DFT results

| Formula | Space group | Functional | Result |
|---|---|---|---|
| Hg$_{6}$Sb$_{2}$OF$_{12}$ | P1, triclinic | r2SCAN | conventional cell volume (Z = 1) 397.9 Å³ |
| C$_{3}$H$_{9}$Cl$_{2}$PPt | P2$_{1}$/c, monoclinic | r²SCAN+rVV10 | unit cell volume 755.2 Å³; number of formula units Z 4; volume per atom 11.80 Å³ |
| TaGe (tantalum germanide) | Immm, orthorhombic | vdW-DF3-opt1 | unit cell volume (8 atoms) 136.9 Å³ |
| Sr$_{2}$PdH$_{4}$ (strontium palladium hydride) | Pnma, orthorhombic | r²SCANh | unit-cell volume (Z = 4) 403.8 Å³ |
| TaNbMo12 | R-3 | SevenNet-l3i5 (machine-learned potential) | volume of the unit cell (hexagonal axes) 679.7 Å³; number of atoms in the cell 42; volume per atom 16.18 Å³ |
| alpha-hafnium | - | TPSS | unit cell volume (2 atoms) 43.89 Å³ |
| Hf$_{5}$C$_{2}$Ge$_{2}$Sn | R3m, rhombohedral | PBEsol | unit-cell volume (hexagonal axes, Z = 3) 595.7 Å³ |
| 2H-chromium disulfide | - | r²SCAN+rVV10 | unit-cell volume (Z = 2) 98.40 Å³; volume per atom 16.40 Å³ |
| intermetallic Ni$_{2}$CuAl$_{3}$ | Cmmm, orthorhombic | HSE12s | cell volume (12 atoms) 145.6 Å³ |
| SnSi3CGe3 | Pmm2 | r2SCAN | cell volume V (Z = 1) 157.7 Å³ |
| ordered W$_{0.5}$Mo$_{0.5}$S$_{2}$ | Cm, monoclinic | PBE+D3(BJ) | unit cell volume (24 atoms) 414.3 Å³ |
| Ba$_{2}$Nd$_{7}$P$_{6}$ (barium neodymium phosphide) | R$\bar{3}$m, rhombohedral | r²SCAN+rVV10 | unit cell volume (hexagonal axes) 1395 Å³; number of formula units Z 3 |
| Ga$_{4}$BP$_{5}$ | I$\bar{4}$m2, tetragonal | r2SCAN | unit cell volume (20 atoms) 367.5 Å³ |
| RbIrSe$_{2}$ (rubidium iridium selenide) | P$\bar{3}$m1, trigonal | rSCAN | cell volume (Z = 1) 97.49 Å³ |
| PdAuSnSb | P3m1 | N12 | unit-cell volume 85.80 Å³; number of formula units Z 1; volume per atom 21.45 Å³ |
| pyrochlore lanthanum hafnate | Fd$\bar{3}$m, cubic | PBEsol | volume of the unit cell 1220 Å³; number of atoms in the cell 88 |